Crystal & Space group & Method & Energy above the hull (EAH) [meV atom⁻¹] & Cohesion energy [eV/atom] & Electronic DOS g(EF) [per eV per atom] & Unenhanced Sommerfeld coefficient γ [mJ/(mol K²)] & ρ_calc [g/cm3] \\
\hline
Rh4Ni3 & Cm, #8 & r2SCAN & 31 & 5.07 & 1.24 & 20.44 & 11.09 \\